Crystal & Symmetry & Theory & Result \\
\hline
LaCrPoO6 & P-31c, trigonal & r²SCAN shifted to the HSE06 gap & ordinary refractive index at 589 nm 3.31; refractive index nc at 589 nm 2.16 \\
SrCeSiO5 & C2/c, monoclinic & r²SCAN shifted to the HSE06 gap & principal refractive index at 589 nm (9° from a) 1.82; refractive index nb at 589 nm 1.86; refractive index (589 nm, nearly ⊥ ab plane) 1.94 \\